Simulation summary

- Sc$_2$ZnAl in Fm$\bar{3}$m: DFT-r2SCAN theoretical E$_g$ 0.00 eV
- LiCuHg$_2$Br$_6$ in P1: r2SCAN+rVV10 per-atom electron population of the occupied Cu(3d) states 9.7, Cu 3d-band center vs. VBM (occupied states) -1.11 eV, per-atom electron population of the occupied Hg(5d) states 10, Hg 5d-band center vs. VBM (occupied states) -6.37 eV, per-atom electron population of the occupied Br(4p) states 5.5, Br 4p-band center vs. VBM (occupied states) -2.50 eV
- potassium hafnium fluoride in C2/c: r2SCAN0 heat of formation -3.80 eV per atom
- NiPtZnAl in F$\bar{4}$3m: DFT-r2SCAN plasma frequency 7.27 eV, v$_F$,rms 7.69 ×10⁵ m/s, figure of merit ρ$_{0λ}$ 7.44 ×10⁻¹⁶ Ω m²